Simulation summary

formula; symmetry; method; remark; net spin moment [μ_B/atom]
barium copper oxide Ba₈Cu₈O₁₉; P1, No. 1; r2SCAN; -; 0.06
lanthanum hafnium niobium oxide LaHfNbO₅; P2/c, No. 13; r2SCAN; -; 0.00
gold indium hafnium fluoride AuInHfF₆; P1̄, No. 2; r2SCAN; -; 0.00
C15 Co₂Zr; -; rev-vdW-DF2; -; 0.00
intermetallic LaAg₂Al₃; P6/mmm, No. 191; r2SCAN; -; 0.00
Cr₂K₃P₃S₁₂; P2₁/c, No. 14; HSE06+D3; "it relaxed far from the starting structure; in its own antiferromagnetic order"; 0.00
barium tantalum niobium oxide Ba₃TaNbO₇; I4mm, No. 107; r2SCAN; -; 0.00
K4MnCl6; R-3c; r²SCAN+U+rVV10; the magnetic order is undecided; 0.00